Simulation summary

## RbCs₂TeF (P4/mmm)
DFT (PBEsol) results
volume of the conventional unit cell: 182.9 Å³
number of atoms in the cell: 5

## Ti₂Si (I4/mcm)
DFT (PBEsol) results
conventional cell volume: 181.6 Å³
number of atoms in the cell: 12
volume per atom: 15.13 Å³

## CuGeSiP3 (Cm)
DFT (PBEsol) results
volume of the conventional unit cell: 219.7 Å³
number of formula units Z: 2

## CeSbOS₂ (P2₁/m)
r²SCAN+rVV10 results
unit cell volume (10 atoms): 205.1 Å³

## W₅NbRh₂ (P4̄m2)
r²SCAN-L results
volume of the conventional unit cell (8 atoms): 127.2 Å³
volume per atom: 15.89 Å³

## HfZr7N8 (C2/m)
MACE-MPA-0 (machine-learned potential) results
conventional cell volume (32 atoms): 389.4 Å³

## NaI (Fm-3m)
HSE06 hybrid DFT results
cell volume (Z = 4): 273.8 Å³

## BaSrNiWO₆ (P4/nmm)
r²SCAN+U results
unit cell volume (20 atoms): 255.2 Å³

## NaCaScSe3 (C2/m)
HSE06 hybrid DFT results
conventional cell volume (24 atoms): 571.9 Å³
volume per atom: 23.83 Å³

## CsRbSn₂Bi₂ (Cm)
PET-OMat-S+D3(BJ) (machine-learned potential) results
unit cell volume: 1003 Å³
number of formula units Z: 4

## Li₈HfO₆ (R3̄)
SevenNet-l3i5 (machine-learned potential) results
unit cell volume (hexagonal axes, 45 atoms): 408.6 Å³
volume per atom: 9.079 Å³

## SrSn5 (Immm)
PET-MAD-S 1.6 (machine-learned potential) results
volume of the conventional unit cell: 353.9 Å³
number of atoms in the cell: 12
volume per atom: 29.49 Å³

## InGaSe₃ (Cc)
DFT (PBEsol) results
cell volume V (20 atoms): 529.0 Å³

## Ta₃Cu₂AuZn₆ (Cmmm)
DFT (PBEsol) results
conventional cell volume (24 atoms): 346.7 Å³

## Zn2Hg2Se2STe (Pm)
HSE06 hybrid DFT results
cell volume: 213.2 Å³
number of formula units Z: 1

## NbPt₂ (Immm)
SevenNet-0 (machine-learned potential) results
cell volume V (Z = 2): 97.51 Å³

## BaW₄N₆ (Pmm2)
r2SCAN meta-GGA results
unit cell volume: 276.3 Å³
number of atoms in the cell: 22

## LaB6 (Pm-3m)
r2SCAN meta-GGA results
cell volume (7 atoms): 71.61 Å³

## cubic ScN
MACE-MPA-0 (machine-learned potential) results
unit cell volume: 92.12 Å³
number of formula units Z: 4

## GdBiTi2O7 (P21)
r²SCAN+U results
unit cell volume (44 atoms): 539.0 Å³

## InGaTe₂ (P6̄m2)
SevenNet-l3i5+D3(BJ) (machine-learned potential) results
cell volume: 259.9 Å³
number of formula units Z: 2
volume per atom: 32.49 Å³

## Ti₅Rh₄Au (Pmmm)
r2SCAN meta-GGA results
unit cell volume: 303.6 Å³
number of formula units Z: 2

## RbMnC₃N₃ (Fm3̄m)
DFT (PBEsol) results
conventional cell volume: 981.7 Å³
number of formula units Z: 8

## Pb4S2SeTe (C2/m)
DFT (PBEsol) results
cell volume V (16 atoms): 448.3 Å³